DFT results

1. ScHf2N3 in #164: r2SCAN+SOC cell volume V (Z = 1) 68.95 Å³
2. Na2HgCl4 in #65: SCAN cell volume V (14 atoms) 345.3 Å³
3. Li2Cu2F5 in #11: r2SCAN meta-GGA cell volume V 189.9 Å³, number of atoms in the cell 18
4. YPd4Ag in #216: DFT (PBEsol) cell volume V 408.4 Å³, number of atoms in the cell 24
5. Ba2ThS6 in #137: r2SCAN+rVV10 cell volume V (Z = 2) 484.0 Å³, volume per atom 26.89 Å³
6. 2H-AgCoO2: r2SCAN meta-GGA cell volume V (Z = 2) 86.96 Å³
7. Li7Cr2O6F3 in #12: r2SCAN meta-GGA cell volume V (Z = 2) 296.6 Å³
8. Sc2Mn2Co3Ni in #115: r2SCAN meta-GGA cell volume V 108.3 Å³, number of atoms in the cell 8, volume per atom 13.54 Å³
9. B4As3S4 in #149: r2SCAN+rVV10 cell volume V (Z = 2) 394.0 Å³, volume per atom 17.91 Å³
10. Al3PAs2 in #44: rMS-RPBEl cell volume V 271.0 Å³, number of formula units Z 2
11. Y2HfTiO7 in #8: DFT (PBE) cell volume V 346.4 Å³, number of formula units Z 2
12. Cd4SSeTe2 in #8: r2SCAN meta-GGA cell volume V (16 atoms) 496.1 Å³
13. RbK2Na9Bi4 in #123: r2SCAN+rVV10 cell volume V 470.7 Å³, number of atoms in the cell 16, volume per atom 29.42 Å³
14. Al6N5Sb in #156: PET-MAD-S 1.6 (machine-learned potential) cell volume V (Z = 1) 155.7 Å³, volume per atom 12.97 Å³
15. GeAsSe in #52: r2SCAN+D3(BJ) cell volume V (24 atoms) 616.3 Å³
16. La2PtCu in #38: HSE06 hybrid DFT cell volume V (8 atoms) 205.0 Å³
17. Mo3PtS7Te in #156: DFT-LDA cell volume V 216.8 Å³, number of atoms in the cell 12
18. Ca2MnCl6 in #148: rev-vdW-DF2 cell volume V (hexagonal axes) 691.9 Å³, number of formula units Z 3, volume per atom 25.63 Å³
19. CaMg in #62: MACE-MPA-0 (machine-learned potential) cell volume V 250.8 Å³, number of atoms in the cell 8
20. Y2Zn2Se5 in I4/mmm: r2SCAN+rVV10 cell volume V 468.7 Å³, number of formula units Z 2
21. LiCuO2 in #166: r2SCAN+U+rVV10 cell volume V (hexagonal axes) 101.5 Å³, number of atoms in the cell 12
22. Hg3AsS4Cl in #186: r2SCAN+D4 cell volume V 439.6 Å³, number of atoms in the cell 18, volume per atom 24.42 Å³
23. CaSbS2Br in #62: r2SCAN meta-GGA cell volume V 517.4 Å³, number of atoms in the cell 20
24. Ba3LaRuZnO8 in #38: DFT (PBEsol) cell volume V 419.2 Å³, number of atoms in the cell 28, volume per atom 14.97 Å³